DFT results

## HfV (space group Pm3̄m, No. 221)
r²SCAN results
crystallographic density Dx: 10.17 g/cm³
average nearest-neighbor distance: 2.897 Å
average distance from V to its 8 nearest neighbors: 2.897 Å
average distance from Hf to its 8 nearest neighbors: 2.897 Å

## Sc2ZrO5 (space group Cmc21)
r²SCAN results
crystallographic density Dx: 4.02 g/cm³
decomposition energy (negative if stable): 22 meV/atom
energy of cohesion: 7.27 eV/atom

## Tm2SnS4 (space group Fd-3m)
r²SCAN+rVV10 results
crystallographic density Dx: 5.30 g/cm³
decomposition energy (negative if stable): 83 meV/atom

## amorphous Ge27Sb25Ga17Te31
r²SCAN+rVV10 results
remark: a learned potential made the glass
dens.: 5.617 g/cm³
Young's modulus (Y): 37.612 GPa
mean coordination number ⟨r⟩: 3.330
average bond length d_avg: 2.680 Å
ΔEf: -0.001 eV/atom